Simulation summary

We ran r2SCAN on NbMnFe in Imma (+1% uniaxial strain along [100]) and found that its distance from manganese to the furthest atom in its first coordination sphere is 2.376 Å and its strain averaged over the two transverse directions is -0.314 %. When Ni2Co3Mn3 in Immm, No. 71 (ε_biax = +1% in the (100) plane) is calculated with PBEsol, the distance from manganese to the furthest atom in its first coordination sphere is 2.880 Å and the strain perpendicular to the (100) plane is -1.433 %.